At the r2SCAN+rVV10 level, Fr₂PtSb (#38) shows a dNN(Pt–Sb) of 2.56 angstrom and a dNN(Fr–Pt) of 3.48 angstrom.
According to r2SCAN+rVV10, RhSe₂Y₄ (#63) has a dNN(Y–Rh) of 2.77 angstrom and a dNN(Y–Se) of 2.82 angstrom.